NaGdW₂O₈ (sodium gadolinium tungstate) (I4̄, No. 82)
functional: r2SCAN meta-GGA
EFG tensor eigenvalue V_zz for Na: -0.33 ×10²¹ V/m²
quadrupole asymmetry parameter for sodium: 0.00
unsigned quadrupole coupling constant (QCC) of Na: 0.825 MHz
highest NQR transition frequency for Na: 0.413 MHz
EFG tensor eigenvalue V_zz for Gd: -7.84 ×10²¹ V/m²
quadrupole asymmetry parameter for gadolinium: 0.00